DFT results

Within DFT-r2SCAN, trigonal Zn2Ag3La4 [P-3m1] is found to have a nearest-neighbour Ag–Zn distance of 2.74 Å, a nearest-neighbour spacing d(La–La) of 3.07 Å, a nearest-neighbour La–Zn distance of 3.18 Å and a nearest-neighbour La–Ag distance of 3.21 Å.
Zr2Fe3Ru [P63/mmc] was studied in DFT-r2SCAN, where its nearest-neighbour spacing d(Fe–Fe) equals 2.47 Å, its nearest-neighbour Fe–Ru distance equals 2.57 Å and its nearest-neighbour Zr–Ru distance equals 2.95 Å.
Within DFT-r2SCAN, WPd6Cu5 [Cmmm] is found to have a nearest-neighbour Pd–Cu distance of 2.62 Å and a nearest-neighbour W–Pd distance of 2.63 Å.
Within r²SCAN+rVV10, Ag2AuInBr6 [R3] is found to have a nearest-neighbour Au–Br distance of 2.57 Å, a nearest-neighbour Ag–Br distance of 2.64 Å and a nearest-neighbour In–Br distance of 2.68 Å.
Within r²SCAN+rVV10, alpha-PdCl2 is found to have a nearest-neighbour Pd–Cl distance of 2.32 Å.
orthorhombic Al12CoCr [Amm2] was studied in DFT-r2SCAN, where its nearest-neighbour Co–Al distance equals 2.42 Å and its nearest-neighbour Cr–Al distance equals 2.46 Å.
rhombohedral MgY2Se [R-3m] was studied in r²SCAN+rVV10, where its nearest-neighbour Y–Se distance equals 2.84 Å and its nearest-neighbour Y–Mg distance equals 3.29 Å.
Within DFT-r2SCAN, monoclinic Ag5Se2F2 [C2/m] is found to have a nearest-neighbour Ag–F distance of 2.33 Å and a nearest-neighbour Ag–Se distance of 2.52 Å.
Within DFT-r2SCAN, orthorhombic Zn3Sc [Cmcm] is found to have a nearest-neighbour spacing d(Zn–Zn) of 2.50 Å and a nearest-neighbour Sc–Zn distance of 2.83 Å.
β-ZnP2O6 was studied in DFT-r2SCAN, where its nearest-neighbour P–O distance equals 1.48 Å and its nearest-neighbour Zn–O distance equals 1.91 Å.
Ag5Br4Cl2 [C2/m] was studied in r²SCAN+rVV10, where its nearest-neighbour Ag–Br distance equals 2.60 Å and its nearest-neighbour Ag–Cl distance equals 2.71 Å.
CeDyN2 [R-3m] was studied in DFT-r2SCAN, where its nearest-neighbour Dy–N distance equals 2.47 Å and its nearest-neighbour Ce–N distance equals 2.51 Å.
Within DFT-r2SCAN, tetragonal Ga2Rh4NiCr [P4/mmm] is found to have a nearest-neighbour Ni–Rh distance of 2.58 Å, a nearest-neighbour Rh–Ga distance of 2.58 Å and a nearest-neighbour Cr–Rh distance of 2.59 Å.
monoclinic C4H4ClNOS [P2_1/c] was studied in r²SCAN+rVV10, where its nearest-neighbour C–H distance equals 1.08 Å, its nearest-neighbour C–O distance equals 1.24 Å, its nearest-neighbour spacing d(C–C) equals 1.35 Å, its nearest-neighbour C–N distance equals 1.39 Å, its nearest-neighbour N–S distance equals 1.69 Å and its nearest-neighbour C–Cl distance equals 1.70 Å.
Sc2MgGa [P4/mmm] was studied in DFT-r2SCAN, where its nearest-neighbour Sc–Ga distance equals 2.92 Å and its nearest-neighbour Sc–Mg distance equals 3.07 Å.
Within DFT-r2SCAN, kyanite (Al2SiO5) [P-1] is found to have a nearest-neighbour Si–O distance of 1.62 Å and a nearest-neighbour Al–O distance of 1.82 Å.
monoclinic C11H12ClN [P2_1] was studied in r²SCAN+rVV10, where its nearest-neighbour H–N distance equals 1.04 Å, its nearest-neighbour C–H distance equals 1.08 Å, its nearest-neighbour spacing d(C–C) equals 1.37 Å and its nearest-neighbour H–Cl distance equals 2.13 Å.
Within DFT-r2SCAN, tetragonal Pt2RuSc3 [P4/mmm] is found to have a nearest-neighbour Sc–Ru distance of 2.78 Å and a nearest-neighbour Sc–Pt distance of 2.81 Å.
Within r²SCAN+rVV10, hexagonal Pd2BiTe2 [P6_3/mmc] is found to have a nearest-neighbour Pd–Te distance of 2.71 Å and a nearest-neighbour Bi–Pd distance of 2.82 Å.
monoclinic VNaF6 [C2/m] was studied in DFT-r2SCAN, where its nearest-neighbour V–F distance equals 1.78 Å and its nearest-neighbour Na–F distance equals 2.27 Å.
TiPtSi [F-43m] was studied in DFT-r2SCAN, where its nearest-neighbour Pt–Si distance equals 2.54 Å and its nearest-neighbour Ti–Pt distance equals 2.54 Å.
monoclinic PdSr2P [P2_1/m] was studied in r²SCAN+rVV10, where its nearest-neighbour Pd–P distance equals 2.52 Å and its nearest-neighbour Sr–Pd distance equals 2.99 Å.
Within DFT-r2SCAN, monoclinic Ga2Rh4Ca3 [C2/m] is found to have a nearest-neighbour Rh–Ga distance of 2.48 Å and a nearest-neighbour Ca–Rh distance of 2.89 Å.
LaCoRuB2 [I-4m2] was studied in DFT-r2SCAN, where its nearest-neighbour Co–B distance equals 2.05 Å, its nearest-neighbour Ru–B distance equals 2.05 Å and its nearest-neighbour La–Co distance equals 3.17 Å.